Simulation summary

Ba₂PbTiO₆ [Fm3̄m]
functional: r2SCAN
unit cell volume (40 atoms): 565.2 Å³

SiGe₄C [P3m1]
functional: HSEsol
unit cell volume (Z = 1): 109.6 Å³

ThCr2Si2-type LaCo₂Si₂
functional: PET-MAD-S 1.6 (machine-learned potential)
unit cell volume (10 atoms): 159.7 Å³

BaCa₃Zr₄O₁₂ [R3̄]
functional: r2SCAN
unit cell volume (hexagonal axes): 1618 Å³
number of formula units Z: 6

Na₂Mg₂F₇ [Fd3̄m]
functional: r2SCAN
unit cell volume (88 atoms): 1080 Å³

Y₄GaCSb [Cmcm]
functional: r2SCAN
unit cell volume: 702.8 Å³
number of formula units Z: 4

Ca5Ga6O14 [Cmc21]
functional: HSE06
unit cell volume (Z = 4): 1366 Å³
volume per atom: 13.66 Å³

BeZn₄Se₂Te₃ [Cm]
functional: MACE-MPA-0 (machine-learned potential)
unit cell volume: 515.5 Å³
number of formula units Z: 2